Simulation summary

Crystal; System; Functional; Remark; Most negative stable charge state [e]
gallium nitride GaN; pair made of a Be-for-Ga substitution and a Li-for-Ga substitution (Be_Ga–Li_Ga); HSE06; shallow levels aren't counted; -3